| Compound | Symmetry | Case | Functional | Remark | Result | experiment |
|---|---|---|---|---|---|---|
| double perovskite WMgBa$_{2}$O$_{6}$ | - | electron carriers | HSE06 + SOC | - | 300 K Seebeck coefficient when doped to 1e+18 carriers per cubic centimeter -635 μV K⁻¹; 300 K Seebeck coefficient when doped to 1e+19 carriers per cubic centimeter -437 μV K⁻¹; 300 K Seebeck coefficient when doped to 1e+20 carriers per cubic centimeter -244 μV K⁻¹; 300 K Seebeck coefficient when doped to 1e+21 carriers per cubic centimeter -90 μV K⁻¹ | - |
| Nb3Au | Pm-3n | neutral Nb vacancy, Nb-rich | r²SCAN | Another defect let the crystal relax to a form that is 4 meV per atom lower, so the crystal may be unstable, though in a metal so small a gain may come from the sampling of k-points | unrelaxed E$_{form}$ 2.07 eV | - |
| bcc tungsten (110)/tellurium dioxide (101) stack | - | - | r2SCAN+rVV10 | this method failed a lab check: work of separation | work of separation 3.32 J m-2 | - |
| intermetallic Zr$_{5}$Rh$_{6}$In | Immm | - | r²SCAN | - | formation energy per atom -0.8 eV/atom | - |
| SnO on WSTe | - | - | HSE06 with r2SCAN's spin-orbit shift | - | calculated E$_{g}$(WSTe) 1.65 eV; calculated E$_{g}$(SnO) 3.96 eV | - |
| ZrNbTe | P4/nmm | - | r2SCAN+D4 | - | E$_{exf}$ per unit area 21.4 meV Å⁻² | - |
| CuF3 | P6322 | - | MS1 | - | mean atomic volume 11 Å3/atom | - |
| trigonal SbI$_{3}$ | - | - | HSEsol | - | formation energy per atom -0.4 eV/atom | formation enthalpy -100.4 kJ/mol (hexagonal, 298 K) |
| C40 NbGe$_{2}$ | - | temp. 600 K | r²SCAN | metallic, and in good metals electrons carry most of the heat; by r2SCAN, their part is 13 W/(m K) at 300 K; the lattice part leaves out scattering by electrons, so may be too high | κ$_{lat}$ (a axis) 4.0 W/(m K); b-axis lattice thermal conductivity 4.0 W/(m K); lattice thermal conductivity κ$_{l}$ in the c direction 6.5 W/(m K) | - |
| Ti2GaN | P63/mmc | +1.6% uniaxial strain along [1-100] | r²SCAN | - | DOS near E$_{F}$ (about ±0.2 eV) 0.412 states/eV per atom; E$_{strained}$ − E$_{unstrained}$ 2.827 meV/atom; σ (uniaxial, tension positive) 4.327 GPa | - |
| TlBa2NbO6 | I4/m | - | G0W0 with spin-orbit coupling | - | calculated E$_{gap}$ 3.8 eV | - |
| intermetallic Ti$_{2}$Ni$_{3}$ | C2/m | - | SevenNet-l3i5 (machine-learned potential) | - | minimum optical phonon frequency ω$_{min}$ at the Γ point (imaginary modes negative) 134.0 1/cm | - |
| aluminum germanide (Al$_{6}$Ge$_{5}$) | R-3c | (10-11) surface, top layer Al, then Al and Ge | r²SCAN | - | WF 4.4 eV | - |
| titanium indium phosphide (Ti$_{6}$In$_{2}$P) | P-62m | - | r²SCAN | - | calculated E$_{gap}$ 0.0 eV | - |
| intermetallic ZrFe$_{4}$Zn | F-43m | - | r²SCAN | - | largest site-resolved magnetic moment 2.49 μ_B; magnetisation μ$_{0M}$ 1.18 T; magnitude of the spin polarisation P at the Fermi energy 65 %; energy gain of the FM state over the most stable alternative spin configuration 67 meV per magnetic atom | - |
| lithium barium mercury fluoride (LiBaHg$_{2}$F$_{8}$) | P-1 | - | r²SCAN | - | abs(m$_{spin}$) on Hg (SOC) 0.16 μ_B; total spin magnetic moment with spin-orbit coupling 0.96 μB per formula unit | - |